RuRhCr2P4 (Pm); DFT (r2SCAN) (remark: not the ground state; doubtful: it relaxed to a cell whose proportions differ from the given one's by over 8%); unit cell volume (Z = 1) 108.4 Å³
zircon scandium orthovanadate; PET-MAD-S 1.6 (machine-learned potential); unit-cell volume 282.2 Å³; number of formula units Z 4
copper scandium aluminum selenide Cu2ScAlSe4 (I-42m); Hartree-Fock; unit cell volume (16 atoms) 420.3 Å³; volume per atom 26.27 Å³
barium zinc chloride Ba2ZnCl6 (P21); DFT (r2SCAN); unit cell volume (Z = 2) 505.8 Å³
IrGe (P4/nmm); DFT (PBEsol); unit cell volume (4 atoms) 59.73 Å³
rutile SnO2 (P42/mnm); LAK; unit-cell volume 74.34 Å³; number of atoms in the cell 6; volume per atom 12.39 Å³
ruthenium germanide Ru3Ge (Fm-3m); DFT (r2SCAN) (remark: doubtful); cell volume V 225.6 Å³; number of formula units Z 4; volume per atom 14.10 Å³
half-Heusler YPdBi (F-43m); DFT (r2SCAN); unit cell volume (Z = 4) 300.2 Å³